orthorhombic Cs₂CuPS₄ (#70)
functional: r²SCAN+rVV10
field gradient Vzz (Cs): 10.1 ×10²¹ V/m²
field gradient's asymmetry (Cs): 0.58
quadrupole coupling size (Cs): 0.837 MHz
highest NQR line (Cs): 0.173 MHz
field gradient Vzz (Cu): -0.82 ×10²¹ V/m²
field gradient's asymmetry (Cu): 0.03